Computed values

| Compound | Space group | Case | Functional | Phonon thermal conductivity [W/m·K] | Isotopically pure κph [W/m·K] | Lattice thermal conductivity at a crystallite size of 100 nm [W/m·K] | Phonon thermal diffusivity Dph [mm²/s] | Isochoric volumetric heat capacity [MJ/(m³ K)] | Heat-capacity-weighted anharmonic linewidth-to-frequency ratio in percent |
|---|---|---|---|---|---|---|---|---|---|
| LiLa4AuO8 | Cmmm, orthorhombic | at 300 K | DFT (r2SCAN) | 4.9 | 4.9 | 3.7 | 2.1 | 2.35 | 3.3 |